Calculations on AlFe2 in P-3m1 with DFT-PBEsol yield an elastic stiffness coefficient c12 of 120.2 GPa, an elastic stiffness coefficient c13 of 70.81 GPa, an elastic stiffness coefficient c33 of 354.1 GPa, an elastic stiffness coefficient c44 of 79.49 GPa, a maximum local spin moment of 2.143 μ_B and a Poisson's ratio (Voigt–Reuss–Hill average) of 0.291. With DFT-r2SCAN, we obtain for Dy2NdK3O6 in C2/m an average volume per atom of 17 A^3/atom. With r2SCAN+rVV10, we obtain for BiAs3Se6 in P2_1/m a dE_g/dP of 22.6 meV/GPa, a calculated V(dE_g/dV) of -0.59 eV, a calculated hydrostatic deformation potential of the lowest direct gap (dE/d ln V) of 0.16 eV and a bulk modulus B of 26.2 GPa. Calculations on CoWP in P2_1/m with DFT-r2SCAN yield a Bader partial charge averaged over W sites of 0.89 e, a Bader partial charge averaged over Co sites of -0.04 e and a Bader partial charge averaged over P sites of -0.86 e. Calculations on an Al-on-Zr substitution (Al_{Zr}) in ZrK2Si3O9 in P6_3/m with DFT-HSE06 (remark: further charges may be stable) yield a (0/-) CTL above the VBM of 1.29 eV and a (0/-) CTL below the CBM of 5.39 eV. Calculations on DBTTF (C14H8S4) in Cc with r2SCAN+rVV10 yield an energy separation between the two highest valence bands of 0.00 eV. With DFT-r2SCAN, we obtain for BaSrF4 in R-3m a formation energy relative to the convex hull of 17 meV per atom, an E_coh per atom of 5.42 eV atom⁻¹ and a theoretical density of 4.63 g/cm^3. Calculations on a Cl-on-O substitution (Cl_{O}) in a-ZnSnO3 with DFT-HSE06 (remark: this method failed its lab check; a learned potential made the glass; often metastable) yield a standard deviation over sites of the +1/-1 transition level above the valence band edge of 0.30 eV. With DFT-r2SCAN, we obtain for wadeite-type TiRb2Si3O9 (at 300 kelvin) a lattice contribution to the thermal conductivity of 2.6 W/mK, a κL (isotopically pure) of 2.6 W/mK, a phonon thermal conductivity for a grain size of 100 nm of 2.2 W/mK, a lattice thermal diffusivity (D_lat) of 1.3 mm²/s, a CV/V of 2.06 MJ/(m³ K) and a heat-capacity-weighted relative anharmonic linewidth (% of phonon frequency) of 2.3. Calculations on Zn2BO4H in P2_1 with DFT-r2SCAN (remark: signs depend on the cell's orientation) yield an electronic EO coefficient r32^el of -0.42 pm/V, an electronic EO coefficient r12^el of -0.15 pm/V, an electronic EO coefficient r43^el of -0.42 pm/V, an electronic EO coefficient r63^el of -0.37 pm/V, an electronic EO coefficient r22^el of 0.13 pm/V and an electronic EO coefficient r52^el of -0.38 pm/V. With DFT-r2SCAN, we obtain for Na2PtO2 in Immm a wavenumber of the highest-lying longitudinal polar phonon of 643 cm-1. Calculations on potassium tetrachloromanganate(II) (K2MnCl4) in P2_1/c with r2SCAN+U+rVV10 yield a formation energy per atom of -2.0 eV atom⁻¹. With DFT-r2SCAN, we obtain for Ag4Mg4Ba3 in Immm an imaginary part of the interband dielectric function at 3 eV of 4.5 and an imaginary part of the interband dielectric function at 5 eV of 2.7. With DFT-r2SCAN, we obtain for CoMg2La3 in Cmmm a hyperbolic bandwidth of 0.00 eV and an average interband dielectric loss factor ε″ over the 800–2500 nm band of 48. With HISS, we obtain for In2PBi in I-42d (remark: doubtful: the k-mesh, or the interpolation on it, may be too coarse) an average volume per atom of 30 A^3/atom. With DD-RSH-CAM, we obtain for Th on the Na site (Th_{Na}) in Th2NaK3O6 in C2/c (remark: further charges may be stable) a (3+/2+) CTL above the VBM of 5.56 eV, a (3+/2+) CTL below the CBM of 1.50 eV, a (2+/0) CTL above the VBM of 6.23 eV, a (2+/0) CTL below the CBM of 0.83 eV, a (0/-) CTL above the VBM of 6.75 eV and a (0/-) CTL below the CBM of 0.30 eV.